First-principles data

formula, space group, theory, VB1–VB2 splitting [eV]
rhombohedral NaBiIn4S8, "R3m, No. 160", r2SCAN+rVV10, 0.63
O3-NaScO2, R-3m, r²SCAN, 0.00
RbTl2PaTe4, P2/m, r2SCAN+rVV10, 0.57
C4H8K2N4NiO10, P21/c, r2SCAN+U+rVV10, 0.00
CsAcS2, R-3m, r2SCAN+rVV10, 0.00
BaZrTe3, Pnma, r2SCAN+rVV10, 0.00
rhombohedral Fr2NaRh3F12, "R-3m, No. 166", r²SCAN, 0.00
cubic Tl2ThTeO6, "Fm-3m, No. 225", r²SCAN, 0.44